| formula | space group | functional | closest Mg–Pd contact distance [angstrom] | closest Y–Pd contact distance [angstrom] |
|---|---|---|---|---|
| Mg4 Pd5 Y1 | P4/mmm | r2SCAN | 2.75 | 2.99 |